Simulation summary

BiSe₃Si [R-3] by r²SCAN+rVV10 → Bi phonon band center 74 1/cm, Si phonon band center 361 1/cm, Se phonon band center 133 1/cm
Y2RhBi [P21/m] by r²SCAN+rVV10 (remark: metallic, and in good metals electrons carry most of the heat) → bulk-to-shear modulus ratio 2.32, speed of sound (longitudinal) 3.89 km/s, shear wave velocity 2.03 km/s, mean acoustic wave velocity 2.28 km/s, Debye temperature (Θ_D) 231 K, lower limit of lattice thermal conductivity 0.52 W/m·K
Sr4AgAu3 [Pmm2] by DFT-r2SCAN → reflection dip wavelength λ_dip 510 nm, R at the reflectance dip 39 %
LaMn4O(BO3)3 [Cm] by r²SCAN+U → mass density 4.45 g cm⁻³
Cu₂Na₂Se₄Th [C2/m] by DFT-r2SCAN → formation energy relative to the convex hull 25 meV per atom, cohesive energy 4.10 eV atom⁻¹, mass density 5.69 g cm⁻³, formation energy E_f calculated with spin–orbit coupling (SOC) -1.213 eV atom⁻¹
GaO₆ScY₂ [R-3], in the Y₂ScAlO₆ lattice by GW (G0W0 from HSE06) → calculated minimum direct band gap 6.975 eV, median optical transition energy 11.07 eV
CrGaS₃ [C2/c] by r²SCAN shifted to the HSE06 gap → real part of the refractive index at 589 nm with the electric field 21° off the a axis 3.11, refractive index at 589 nm at 18° to the c axis 3.15, n (λ = 589 nm, E at 16° to b) 3.18
Bi₁₀Se₃ [R-3m] by r²SCAN+rVV10 → calculated energy gap 0.00 eV
Ba₂CuP₂Pd [P-6m2] by DFT-r2SCAN → shear modulus 36.3 GPa, modulus of elasticity 92.4 GPa, negative ratio of transverse to axial strain 0.27, mass density 5.86 g cm⁻³, bulk modulus B 67.7 GPa, elastic anisotropy (universal index) 0.07
Al₆AsSbTe₄ [C2/m] by DFT-PBEsol → formation energy from the elements -0.21 eV atom⁻¹
Ti4ZnAlO2 [P-6m2] by DFT-r2SCAN → small-sphere absorption in water over the 400–700 nm range 18 μm²/μm³, small-sphere absorption in water over the 700–1350 nm range 4.6 μm²/μm³
Ga₄NbTi₂ [I4/mmm] by DFT-r2SCAN → real part of the dielectric constant at a wavelength of 633 nm 7.1, imaginary relative permittivity (2nk) at 633 nm 19
Tl2SiS3 [P-1], Pb on Tl's site, site 2i at 0.31 0.26 0.61 by DFT-HSE06 → (0/+) thermodynamic transition level above the valence band edge 2.30 eV, (0/+) thermodynamic transition level below the conduction band edge 0.34 eV, (-/0) thermodynamic transition level above the valence band edge 2.36 eV, (-/0) thermodynamic transition level below the conduction band edge 0.28 eV
Pb(111) on Al-ended Ti3AlC2(0001) (312 MAX structure) by r²SCAN+rVV10 → interface separation energy 1.31 J/m², work of adhesion (limited to the metal's work of cohesion) 0.931 J/m², contact angle (CA) 0 °, interfacial separation 2.53 Å
AsCuSSi [R3m] by DFT-r2SCAN → shear modulus 45.4 GPa, modulus of elasticity 116 GPa, negative ratio of transverse to axial strain 0.27, mass density 4.34 g cm⁻³, bulk modulus B 84.5 GPa, elastic anisotropy (universal index) 0.56
RuNiAl12 [Amm2], neutral Ru interstitial, 28-atom cell, from the pure elements by WC (remark: doubtful: it includes the strain energy of another functional's geometry) → formation energy E_f -0.28 eV
Pd₂Sc₂Sn [P4/mbm], (100) slab, 15.0 Å slab by MS1 → vacuum work function 3.41 eV
GeIrS₃ [P2₁/m] by r²SCAN+rVV10 (remark: metallic, and in good metals electrons carry most of the heat) → bulk-to-shear modulus ratio 1.80, speed of sound (longitudinal) 3.71 km/s, shear wave velocity 2.10 km/s, mean acoustic wave velocity 2.33 km/s, Debye temperature (Θ_D) 262 K, lower limit of lattice thermal conductivity 0.62 W/m·K
Ge₂LaMnNb [I-4m2] by DFT-r2SCAN → 3d-projected electron count per Mn site in the occupied bands 5.5, E_F-referenced center of mass of the occupied Mn 3d partial DOS -2.70 eV, 4s-projected electron count per Ge site in the occupied bands 1.3, E_F-referenced center of mass of the occupied Ge 4s partial DOS -8.78 eV, 4p-projected electron count per Ge site in the occupied bands 3.0, E_F-referenced center of mass of the occupied Ge 4p partial DOS -2.68 eV
Hf₂La₃N₆ [I4/mmm] by DFT-r2SCAN → partial DOS of La 5d states at E_F per eV and La atom 0.063, partial DOS of La 4f states at E_F per eV and La atom 0.034, partial DOS of Hf 5d states at E_F per eV and Hf atom 0.054, partial DOS of N 2p states at E_F per eV and N atom 0.36
C₁₀H₁₀F₂S₂ [P-1] by r²SCAN+rVV10 → formation energy relative to the convex hull 178 meV per atom, cohesive energy 4.73 eV atom⁻¹, mass density 1.61 g cm⁻³
Co₂RuSi₂ [I4/mmm], biaxially strained by -1% in the (001) plane by DFT-r2SCAN (remark: without LO-TO splitting) → maximum zone-center phonon frequency (no LO-TO splitting) 529 1/cm
pyroxmangite (MnO₃Si) [P-1] by r²SCAN+U → second-order elastic constant C45 -3.6 GPa, second-order elastic constant C46 -6.1 GPa, second-order elastic constant C56 7.7 GPa
Cmcm SrSn(010)/P6₃/mmc Ru(10-10) stack, fit 4 by r²SCAN+rVV10 → work of separation per unit area 2.05 J/m², shortest nearest-neighbour distance across the interface 2.60 Å, contact potential difference Φ(SrSn) − Φ(Ru) -2.74 eV
As₄Ca₂Pt₃Rh [P-4m2] by DFT-r2SCAN → density of states at the Fermi level 0.61 per eV per atom
Pb₂S₇Zn₅ [R3m] by DFT-PBEsol → formation energy from the elements -0.65 eV atom⁻¹
YMgFe2O6 [P1] by r²SCAN+U → N_v at 300 K 1.1e+20 cm⁻³, separation of the two highest valence bands in the VBM spin channel 0.18 eV, splitting between the highest spin-up and highest spin-down valence states 0.08 eV
GaGe₄La₂Rh₃ [P-4m2] by DFT-r2SCAN → real part of the dielectric constant at a wavelength of 633 nm -2.3, imaginary relative permittivity (2nk) at 633 nm 13
PtSeO4 [I-4] by DFT-PBEsol (remark: doubtful) → harmonic mean of the directional hole effective masses 2.660 mₑ
Al₂Se₉Sr₇ [P312], neutral selenium-site vacancy (V_Se) by r²SCAN+rVV10 → change in total cell magnetization due to one vacancy 0.00 μB
KN₅ [Pnma] by r²SCAN shifted to the HSE06 gap → n (E ∥ a, λ = 589 nm) 1.50, n_b(589 nm) 1.68, n_c(589 nm) 1.62
HgSb2 [P-3m1] by the bands' velocities (r²SCAN, with PBEsol's spin-orbit correction) → plasma frequency (r2SCAN, with any SOC correction) 4.80 eV